According to PBEsol, Al5Ni2Ru3 in P2/m has a conventional cell volume of 126.4 Å³ and a number of formula units Z of 1. According to PBEsol, CdMgTe2 in P-4m2 has a volume of the unit cell of 270.4 Å³ and a number of formula units Z of 2. At the r²SCAN+rVV10 level, O2Zr5 in C2/c shows a cell volume V (28 atoms) of 474.9 Å³. At the PET-OMat-S (machine-learned potential) level, LiNiPO4 in R-3 shows a cell volume (hexagonal axes) of 476.0 Å³ and a number of formula units Z of 6. According to PBEsol, AlAsGaN in P3m1 has a unit-cell volume of 65.94 Å³ and a number of atoms in the cell of 4. According to PBE+D3(BJ), As3B2Sc in P-3m1 has a cell volume V of 188.1 Å³ and a number of atoms in the cell of 12. At the LDA level, Ge2K2O7PbSr in P3 shows a unit-cell volume (Z = 1) of 221.4 Å³. According to r2SCAN, AsBN4Si in R3 has a unit cell volume (hexagonal axes, Z = 3) of 270.1 Å³. At the PBEsol level, HfGeN2 in P4/mmm shows a volume of the conventional unit cell (Z = 1) of 46.24 Å³ and a volume per atom of 11.56 Å³. According to r²SCAN+D3(BJ)-ATM, Ba2Cd2Cu2O5 in C2/m has a unit cell volume (22 atoms) of 333.4 Å³. At the r²SCAN+rVV10 level, S2TeTl6 in P31m shows a unit cell volume (Z = 1) of 276.1 Å³. At the MACE-MPA-0 (machine-learned potential) level, AlCoNb4W2 in R-3m shows a unit cell volume (hexagonal axes, Z = 3) of 388.6 Å³. At the r2SCAN level, O3Si2 in R-3c shows a cell volume V (hexagonal axes, 30 atoms) of 457.8 Å³. According to r2SCAN, AlGe2Y2 in Immm has a unit cell volume of 213.5 Å³, a number of formula units Z of 2 and a volume per atom of 21.35 Å³. According to PBEsol, I5PRb2 in I4mm has a unit cell volume (Z = 2) of 684.9 Å³. According to N12, AgAuCs2Te2 in P-6m2 has a volume of the conventional unit cell of 222.3 Å³ and a number of atoms in the cell of 6.